With DFT-LDA, we obtain for a 2D sheet of orthorhombic boron nitride in No. 42 (2-layer-thick film) a cleavage energy of 0.17 J/m².
Calculations on a 2D sheet of hexagonal S1 Se1 Sn1 in No. 186 (1-layer) with DFT-LDA yield a cleavage energy of 0.20 J/m².
With PBE+D3(BJ), we obtain for a sheet of Sb2Te3 in R-3m (3 layers) a cleavage energy of 0.50 J/m².
Calculations on a 2D sheet of orthorhombic S3 Sb4 Se3 in No. 31 (1-layer) with r2SCAN+D3(BJ) yield a cleavage energy of 0.49 J/m².
With SevenNet-0+D3(BJ) (machine-learned potential), we obtain for a 2D sheet of tolbachite (copper(II) chloride) (2-layer-thick film) a cleavage energy of 0.21 J/m².
Calculations on a 2D sheet of trigonal Al2 S1 Se1 in No. 164 (2-layer-thick film) with PBEsol+D3 yield a cleavage energy of 0.27 J/m².
With PET-OMAD-S+D3(BJ) (machine-learned potential), we obtain for a sheet of Hf2ZrS3Se3 in Cm (2 layers) a cleavage energy of 0.73 J/m².
Calculations on a 2D sheet of monoclinic S4 Sn1 Zr1 in No. 10 (1-layer) with PET-MAD-S 1.6+D3(BJ) (machine-learned potential) yield a cleavage energy of 0.32 J/m².